We ran r2SCAN+rVV10 on zinc antimonite (P4$_{2}$/mbc, #135) and found that its unit-cell volume (28 atoms) is 425.6 Å³.
We ran r²SCAN on Bi$_{2}$InLa (Cmcm, #63) and found that its unit-cell volume (16 atoms) is 529.1 Å³ and its volume per atom is 33.07 Å³.
When Al$_{3}$F$_{4}$GaS$_{4}$ (P3m1, #156) is calculated with rVV10, the unit-cell volume is 232.2 Å³, the number of atoms in the cell is 12 and the volume per atom is 19.35 Å³.
We ran r2SCAN+rVV10 on NaO$_{12}$P$_{4}$Y (Cc, #9) and found that its unit-cell volume (72 atoms) is 881.3 Å³.